HgZn₇Sn₈As₁₆ in I-4 by HSEsol → conventional cell volume 1603 Å³, number of formula units Z 2
CaAgPO₄ in I-4 by MACE-MPA-0 (machine-learned potential) → conventional cell volume 242.7 Å³, number of atoms in the cell 14
nickel monoaluminide in P2₁3 by DFT (r2SCAN) → conventional cell volume (Z = 4) 95.78 Å³
Ir₃Cu₅ in Cmm2 by PET-OMat-S (machine-learned potential) → conventional cell volume 209.7 Å³, number of atoms in the cell 16, volume per atom 13.11 Å³
KFe₂F₅ in I4/mmm by r²SCAN+U → conventional cell volume (Z = 2) 302.1 Å³
Ba2YGaTe5 in Cmc21 by DFT (PBEsol) → conventional cell volume (Z = 4) 1229 Å³, volume per atom 34.15 Å³
Sr2ZrNbO6 in P4/mmm by DFT-LDA → conventional cell volume 132.5 Å³, number of atoms in the cell 10, volume per atom 13.25 Å³
LiCuAl in P3m1 by DFT (PBEsol) → conventional cell volume (6 atoms) 77.76 Å³, volume per atom 12.96 Å³
InGaAs2 in P3m1 by DFT (r2SCAN) → conventional cell volume 102.4 Å³, number of formula units Z 1
Ru₂PtNi in P4/mmm by RPBE → conventional cell volume (Z = 1) 55.54 Å³
TaVN2 in P3m1 by PET-OMat-S (machine-learned potential) → conventional cell volume 138.4 Å³, number of atoms in the cell 12
MnAl₂Si in P6₃/mmc by DFT (r2SCAN) → conventional cell volume 109.2 Å³, number of atoms in the cell 8, volume per atom 13.65 Å³